- monoclinic potassium dititanate (space group #12): r2SCAN, of the electrons alone, at long wavelengths optical index n 1.829, n<sub>max</sub> − n<sub>min</sub> 0.114
- tetragonal Mg<sub>2</sub>PoTe (space group #122): r2SCAN+rVV10 crystallographic density D<sub>x</sub> 4.59 g/cm³, E<sub>compound</sub> − E<sub>competing</sub> phases 2 meV atom⁻¹, atomisation energy per atom 3.02 eV atom⁻¹
- SnSiTe5 (space group I-4): r²SCAN magnetic moment per atom 0.0 μ_B/atom
- SrIrO4 (space group P2/c): r²SCAN calculated minimum direct band gap 0.96 eV